{"formula": "MoRu4Al3", "sg": "Cmmm", "case": "Cmmm configuration, 42% heteroatomic pairs", "xc": "r²SCAN", "V/N [Å³/atom]": 13.7}
{"formula": "Ta3Ga", "sg": "Cmcm", "xc": "r²SCAN", "reflectivity at 589 nm [%]": 56.37, "real part of the complex refractive index at 589 nm": 3.611, "real part of the complex refractive index at 193 nm": 1.828}
{"formula": "amorphous Sb17Ga7Se76", "xc": "r2SCAN+rVV10", "remark": "a learned potential made the glass; this method failed its lab check; its conductivities tend to be low", "Allen–Feldman thermal conductivity κAF at 300 K [W/(m K)]": 0.147, "thermal diffusivity (300 K) [mm²/s]": 0.110}
{"formula": "non-crystalline SiAlOxNy (Si:Al = 89:11, O:N = 61:39)", "xc": "r2SCAN+rVV10", "remark": "a learned potential made the glass", "phonon heat capacity Cv(100 K) in the harmonic approximation [kJ/(kg K)]": 0.211, "phonon heat capacity Cv(150 K) in the harmonic approximation [kJ/(kg K)]": 0.365, "phonon heat capacity Cv(200 K) in the harmonic approximation [kJ/(kg K)]": 0.502, "phonon heat capacity Cv(250 K) in the harmonic approximation [kJ/(kg K)]": 0.619, "phonon heat capacity Cv(300 K) in the harmonic approximation [kJ/(kg K)]": 0.718, "phonon heat capacity Cv(400 K) in the harmonic approximation [kJ/(kg K)]": 0.868}
{"formula": "K2Hg3Sn2S8", "sg": "Aea2", "xc": "r2SCAN + spin-orbit coupling", "valence-band spin splitting [meV]": 0.00, "coefficient α of the SOC-induced valence-band spin splitting [eV Å]": 0.14, "spin splitting of the conduction band [meV]": 0.00}
{"formula": "K4Ni(N3)6·2H2O", "sg": "P-1", "xc": "r²SCAN", "energy above the convex hull [meV atom⁻¹]": 188, "E_coh per atom [eV atom⁻¹]": 3.97, "density [g/cm³]": 2.14}
{"formula": "KTaO3/BaGe0.5Zr0.5O3 heterojunction, (001) orientation, at the in-plane lattice constant of GdScO3", "xc": "a dielectric-dependent hybrid + spin-orbit coupling", "Ev(KTaO3) - Ev(BaZr0.5Ge0.5O3) [eV]": 0.034, "computed energy gap of KTaO3 [eV]": 3.798, "computed energy gap of BaGe0.5Zr0.5O3 [eV]": 6.153}
{"formula": "PtSeO3", "sg": "P21/m", "xc": "M06-SX", "computed band gap [eV]": 3.97}
{"formula": "Au3Ag2In", "sg": "P-6m2", "case": "+1.5% shear strain between [11-20] and [0001]", "xc": "PET-OMAD-S (machine-learned potential)", "lowest ω_opt(Γ) (< 0 if imaginary) [1/cm]": 31.03}
{"formula": "Y2MnCoSi2", "sg": "P-4m2", "xc": "r²SCAN", "computed band gap [eV]": 0.00}
{"formula": "Ag2CoF6", "sg": "P21/c", "xc": "r2SCAN+U", "energy above the convex hull [meV atom⁻¹]": 64, "density [g/cm³]": 5.06}
{"formula": "Au2Zn", "sg": "I4/mmm", "xc": "r²SCAN", "ε′(633 nm)": -17, "absorptive part ε2 of the complex permittivity for 633 nm light": 6.6}
{"formula": "Y6Si2PSe3", "sg": "C2/m", "xc": "r²SCAN", "occupied Se 4p band centre relative to EF [eV]": -4.40}
{"formula": "MoO2(OH)2·H2O", "sg": "Pc", "xc": "r2SCAN+rVV10", "effective hole mass for density of states calculations [m0]": 10, "hole effective density of states (Nv) at 300 K [cm⁻³]": 8.1e+20, "ΔE(VB1–VB2) [eV]": 0.00}
{"formula": "HfTaMoSe6", "sg": "P3", "xc": "r2SCAN+rVV10", "remark": "the magnetic order is undecided", "magnetic moment per atom [μB/atom]": 0.00}
{"formula": "BaCaNi", "sg": "P21/m", "case": "+2% strain applied along the [100] axis", "xc": "HSE06", "computed band gap [eV]": 0.00}
{"formula": "Hf5Co4Pt", "sg": "P4/mmm", "xc": "r²SCAN", "ρ × λ (worst axis) [×10⁻¹⁶ Ω m²]": 106}
{"formula": "Mg3BiSb", "sg": "P21/m", "xc": "r2SCAN+rVV10", "F_vib(50 K) [meV atom⁻¹]": 28, "F_vib(100 K) [meV atom⁻¹]": 22, "F_vib(200 K) [meV atom⁻¹]": -1, "F_vib(298 K) [meV atom⁻¹]": -35, "F_vib(600 K) [meV atom⁻¹]": -182, "F_vib(1000 K) [meV atom⁻¹]": -437}
{"formula": "KSrPuBr6", "sg": "P-31c", "xc": "r2SCAN+U", "plutonium site moment [Bohr magnetons]": 4.81}
{"formula": "Mg3Zn8Sn", "sg": "P3m1", "case": "Vac_Zn^{0} (site 2 of 4), relative to the pure elements, supercell of 36 atoms", "xc": "vdW-DF2", "remark": "doubtful: it includes the strain energy of another functional's geometry", "defect formation energy [eV]": -0.59}
{"formula": "NiAs-type MgTe", "sg": "P63/mmc", "xc": "HSE06 + spin-orbit coupling", "Seebeck coefficient S of the undoped material at 600 K [uV/K]": -487, "Seebeck coefficient S of the undoped material at 900 K [uV/K]": -363}
{"formula": "V2RhPd", "sg": "P4/mmm", "xc": "r²SCAN", "number of electrons in occupied 3d states per V atom": 3.8, "occupied V 3d band centre relative to EF [eV]": -1.73, "number of electrons in occupied 4d states per Rh atom": 8.3, "occupied Rh 4d band centre relative to EF [eV]": -3.04, "number of electrons in occupied 4d states per Pd atom": 9.1, "occupied Pd 4d band centre relative to EF [eV]": -4.08}
{"formula": "Sr2P2O7 (distrontium diphosphate)", "sg": "C2/m", "xc": "PBEsol", "computed band gap [eV]": 4.96}
{"formula": "SrPb3Br8", "sg": "R-3m", "xc": "r2SCAN+rVV10", "energy above the convex hull [meV atom⁻¹]": 42, "E_coh per atom [eV atom⁻¹]": 3.28, "density [g/cm³]": 5.27, "formation energy E_f calculated with spin–orbit coupling (SOC) [eV atom⁻¹]": -1.283}